We ran PBEsol, with HSE06's band energies on BeTe [F-43m] and found that its μ_amb is 678 cm² V⁻¹ s⁻¹.